## Hg₂BaI₂ (No. 164)
r2SCAN+rVV10 results
unit-cell volume (5 atoms): 226.8 Å³
volume per atom: 45.36 Å³